Simulation summary

According to r2SCAN+rVV10, a chalcopyrite-type ZnSnSb$_2$(110)/tetragonal InGaSb$_2$(112) [zincblende (110)] stack, lattice match 2 (remark: not checked against measurements) has a valence offset (film less substrate) of 0.01 eV and a conduction offset (film less substrate) of 0.21 eV. According to r2SCAN+rVV10 with HSE06 band edges, an orthorhombic InS(010)/rhombohedral Sr$_2$NI(10$\bar{1}$4) stack has a valence offset (film less substrate) of 0.472 eV and a conduction offset (film less substrate) of -0.440 eV. According to r2SCAN+rVV10 with HSE06 band edges, a monoclinic As$_2$Te$_3$(001)/orthorhombic YF$_3$(111) stack has a valence offset (film less substrate) of 5.12 eV and a conduction offset (film less substrate) of -4.53 eV. At the r2SCAN+rVV10 with HSE06 band edges level, a trigonal SnS$_2$(0001)/triclinic In$_4$Sn$_3$O$_{12}$(01$\bar{1}$) stack shows a valence offset (film less substrate) of 0.454 eV and a conduction offset (film less substrate) of -0.0432 eV. At the r2SCAN+rVV10 with HSE06 band edges level, P4/nmm Ba2OTe(001) on Fm-3m Ar(100) shows a valence offset (film less substrate) of 6.67 eV and a conduction offset (film less substrate) of -1.33 eV. According to r2SCAN+rVV10 with HSE06 band edges, a rhombohedral InSe(0001)/tetragonal InGaSb$_2$(100) [zincblende (110)] stack has a valence offset (film less substrate) of -1.18 eV and a conduction offset (film less substrate) of -0.17 eV. At the r2SCAN+rVV10 with HSE06 band edges level, a tetragonal BaSrTi$_2$O$_6$(110) [perovskite (100)]/tetragonal Sr$_3$Ti$_2$O$_7$(001) stack shows a valence offset (film less substrate) of 0.32 eV and a conduction offset (film less substrate) of 0.17 eV. According to r2SCAN+rVV10 with HSE06 band edges, a tetragonal AgAlSe$_2$(103)/tetragonal CuInSe$_2$(103) stack, lattice match 2 (remark: not checked against measurements) has a valence offset (film less substrate) of -0.68 eV and a conduction offset (film less substrate) of 0.89 eV. According to r2SCAN+rVV10 with HSE06 band edges, a cubic InAs(110)/cubic BaF$_2$(110) stack has a valence offset (film less substrate) of 5.06 eV and a conduction offset (film less substrate) of -3.49 eV. At the r2SCAN+rVV10 level, a tetragonal AlGaAs$_2$(100) [zincblende (110)]/tetragonal AlInP$_2$(100) [zincblende (110)] stack (remark: not checked against measurements) shows a valence offset (film less substrate) of 0.37 eV and a conduction offset (film less substrate) of -0.06 eV. At the r2SCAN+rVV10 with HSE06 band edges level, a cubic SrTiO$_3$(100)/tetragonal Bi$_2$OS$_2$(001) stack, lattice match 2 shows a valence offset (film less substrate) of -1.59 eV and a conduction offset (film less substrate) of 0.801 eV. At the r2SCAN+rVV10 with HSE06 band edges level, a cubic Li$_2$Te(110)/antifluorite Na$_2$Te(110) stack, lattice match 3 shows a valence offset (film less substrate) of 0.0569 eV and a conduction offset (film less substrate) of 0.257 eV.